* (001) Sc6Ru5Co surface (Immm), 20.0 Å thick film: DFT (r2SCAN) D(E) averaged from about 0.2 eV below to about 0.2 eV above EF 0.738 states/eV per atom
* Hf3ZrCN3 (Pm-3m): WC D(E) averaged from about 0.2 eV below to about 0.2 eV above EF 0.281 states/eV per atom
* Ti2N (P-3m1), using the Hf2N cell parameters: TM D(E) averaged from about 0.2 eV below to about 0.2 eV above EF 0.980 states/eV per atom, ⟨vF⟩ 1.977 10⁵ m/s
* (110) V3Ru surface (Fm-3m), 8.4 Å thick film: hybrid DFT (HSE06) D(E) averaged from about 0.2 eV below to about 0.2 eV above EF 0.711 states/eV per atom